{"formula": "tetragonal ZrTi2Fe", "sg": "P4/mmm, tetragonal", "xc": "DFT (r2SCAN)", "width of the hyperbolic region [eV]": 0.00, "average interband dielectric loss factor ε″ over the 800–2500 nm band": 41}
{"formula": "LaMg3Ag2", "sg": "P6/mmm", "xc": "DFT (r2SCAN)", "width of the hyperbolic region [eV]": 0.00, "average interband dielectric loss factor ε″ over the 800–2500 nm band": 37}
{"formula": "orthorhombic BaMgAg2Ga", "sg": "Imm2, orthorhombic", "xc": "DFT (r2SCAN)", "width of the hyperbolic region [eV]": 0.00, "average interband dielectric loss factor ε″ over the 800–2500 nm band": 36}
{"formula": "rhombohedral Y3ZrNi8", "sg": "R3m, rhombohedral", "xc": "DFT (r2SCAN)", "width of the hyperbolic region [eV]": 0.00, "average interband dielectric loss factor ε″ over the 800–2500 nm band": 55}